DFT results

NaSc2PaS6 in R3 by DFT (r2SCAN) → unit cell volume (hexagonal axes) 695.1 Å³, number of formula units Z 3